* vacancy-ordered double perovskite Rb2HfCl6 [Fm-3m]: r2SCAN+rVV10 4p-projected electron count per Rb site in the occupied bands 6.0, occupied Rb 4p band centre relative to the VBM -8.52 eV, 5d-projected electron count per Hf site in the occupied bands 2.4, 3p-projected electron count per Cl site in the occupied bands 5.5, occupied Cl 3p band centre relative to the VBM -1.35 eV
* Fe2Rh5Pt5 [C2/m]: r2SCAN 3d-projected electron count per Fe site in the occupied bands 6.4, Fe 3d-band center vs. E_F (occupied states) -3.80 eV, 4d-projected electron count per Rh site in the occupied bands 8.2, Rh 4d-band center vs. E_F (occupied states) -2.78 eV, 5d-projected electron count per Pt site in the occupied bands 8.9, Pt 5d-band center vs. E_F (occupied states) -3.78 eV
* Mo₆V₅Ta [Immm]: r2SCAN 5d-projected electron count per Ta site in the occupied bands 4.0, Ta 5d-band center vs. E_F (occupied states) -2.28 eV, 3d-projected electron count per V site in the occupied bands 3.9, V 3d-band center vs. E_F (occupied states) -1.57 eV, 4d-projected electron count per Mo site in the occupied bands 5.4, Mo 4d-band center vs. E_F (occupied states) -2.12 eV
* Sn₃MgCa₄ [I4/mcm]: r2SCAN 5s-projected electron count per Sn site in the occupied bands 1.7, Sn 5s-band center vs. E_F (occupied states) -6.71 eV, 5p-projected electron count per Sn site in the occupied bands 4.2, Sn 5p-band center vs. E_F (occupied states) -1.29 eV
* C₁₃H₁₂O₂S₂ [P2₁]: r2SCAN+rVV10 2p-projected electron count per C site in the occupied bands 2.8, occupied C 2p band centre relative to the VBM -4.87 eV, 1s-projected electron count per H site in the occupied bands 0.7, occupied H 1s band centre relative to the VBM -5.41 eV, 2p-projected electron count per O site in the occupied bands 4.6, occupied O 2p band centre relative to the VBM -3.31 eV
* NaCaF3 [Pnma]: r2SCAN 2p-projected electron count per F site in the occupied bands 5.8, occupied F 2p band centre relative to the VBM -0.75 eV
* Zn₂AuMgBa [Imm2]: r2SCAN 5p-projected electron count per Ba site in the occupied bands 6.0, Ba 5p-band center vs. E_F (occupied states) -13.76 eV, 5d-projected electron count per Au site in the occupied bands 9.8, Au 5d-band center vs. E_F (occupied states) -4.86 eV, 3d-projected electron count per Zn site in the occupied bands 10, Zn 3d-band center vs. E_F (occupied states) -7.39 eV
* NiRuAl2 [P4/mmm]: r2SCAN 3d-projected electron count per Ni site in the occupied bands 8.9, Ni 3d-band center vs. E_F (occupied states) -2.41 eV, 4d-projected electron count per Ru site in the occupied bands 7.7, Ru 4d-band center vs. E_F (occupied states) -2.93 eV, 3p-projected electron count per Al site in the occupied bands 2.2, Al 3p-band center vs. E_F (occupied states) -4.51 eV
* GaNa₃S₃ [P2₁/c]: r2SCAN 4s-projected electron count per Ga site in the occupied bands 0.9, occupied Ga 4s band centre relative to the VBM -7.00 eV, 4p-projected electron count per Ga site in the occupied bands 1.8, 3p-projected electron count per S site in the occupied bands 5.0, occupied S 3p band centre relative to the VBM -1.30 eV
* SnInY₂ [P2₁/m]: r2SCAN 5s-projected electron count per Sn site in the occupied bands 1.3, Sn 5s-band center vs. E_F (occupied states) -7.57 eV, 5p-projected electron count per Sn site in the occupied bands 3.0, Sn 5p-band center vs. E_F (occupied states) -2.33 eV
* CaFeSi [P4/nmm]: r2SCAN 3d-projected electron count per Fe site in the occupied bands 6.8, Fe 3d-band center vs. E_F (occupied states) -2.53 eV, 3p-projected electron count per Si site in the occupied bands 3.8, Si 3p-band center vs. E_F (occupied states) -2.66 eV
* In₈ZnLa₂ [P4/mmm]: r2SCAN 5s-projected electron count per In site in the occupied bands 1.2, In 5s-band center vs. E_F (occupied states) -5.23 eV, 5p-projected electron count per In site in the occupied bands 1.9, In 5p-band center vs. E_F (occupied states) -2.84 eV
* SnZn₁₆Sc₂ [R3m]: r2SCAN 5p-projected electron count per Sn site in the occupied bands 4.0, Sn 5p-band center vs. E_F (occupied states) -3.84 eV
* CrPoBr [P3m1]: r2SCAN+rVV10 3d-projected electron count per Cr site in the occupied bands 4.8, occupied Cr 3d band centre relative to the VBM -2.29 eV, 6p-projected electron count per Po site in the occupied bands 4.3, occupied Po 6p band centre relative to the VBM -2.53 eV, 4p-projected electron count per Br site in the occupied bands 5.4, occupied Br 4p band centre relative to the VBM -4.50 eV
* SnIn₂Ag [P4/mmm]: r2SCAN 5s-projected electron count per Sn site in the occupied bands 1.6, Sn 5s-band center vs. E_F (occupied states) -6.40 eV, 5p-projected electron count per Sn site in the occupied bands 2.2, Sn 5p-band center vs. E_F (occupied states) -3.31 eV
* Rh₂LaSrO₆ [Imm2]: r2SCAN 2p-projected electron count per O site in the occupied bands 4.9, O 2p-band center vs. E_F (occupied states) -3.68 eV
* WTa₁₂ [R3̄m]: r2SCAN 5d-projected electron count per Ta site in the occupied bands 4.0, Ta 5d-band center vs. E_F (occupied states) -1.82 eV, 5d-projected electron count per W site in the occupied bands 5.0, W 5d-band center vs. E_F (occupied states) -2.22 eV
* AlInSr₂O₅ [Cmc2₁]: r2SCAN 2p-projected electron count per O site in the occupied bands 5.2, occupied O 2p band centre relative to the VBM -1.55 eV
* Ca₃F₇ [C2/m]: r2SCAN 2p-projected electron count per F site in the occupied bands 5.7, occupied F 2p band centre relative to the VBM -1.23 eV
* Au₂LaBa [Pmn2₁]: r2SCAN 5d-projected electron count per Au site in the occupied bands 9.7, Au 5d-band center vs. E_F (occupied states) -4.83 eV
* Sb2XeF12 [P21]: r2SCAN+rVV10 5s-projected electron count per Sb site in the occupied bands 0.6, occupied Sb 5s band centre relative to the VBM -7.56 eV, 5p-projected electron count per Sb site in the occupied bands 0.8, occupied Sb 5p band centre relative to the VBM -4.18 eV, 5p-projected electron count per Xe site in the occupied bands 4.6, occupied Xe 5p band centre relative to the VBM -1.53 eV
* cubic lanthanum manganese oxide: r2SCAN+U 2p-projected electron count per O site in the occupied bands 5.0, O 2p-band center vs. E_F (occupied states) -4.89 eV
* Al₂Zr₅Hf [Pbam]: r2SCAN 5d-projected electron count per Hf site in the occupied bands 3.0, Hf 5d-band center vs. E_F (occupied states) -1.62 eV, 4d-projected electron count per Zr site in the occupied bands 3.1, Zr 4d-band center vs. E_F (occupied states) -1.56 eV, 3p-projected electron count per Al site in the occupied bands 2.4, Al 3p-band center vs. E_F (occupied states) -2.33 eV
* AgYGe₂ [P4/mmm]: r2SCAN 4d-projected electron count per Y site in the occupied bands 2.4, Y 4d-band center vs. E_F (occupied states) -2.93 eV, 4d-projected electron count per Ag site in the occupied bands 9.8, Ag 4d-band center vs. E_F (occupied states) -5.04 eV, 4s-projected electron count per Ge site in the occupied bands 1.5, Ge 4s-band center vs. E_F (occupied states) -8.31 eV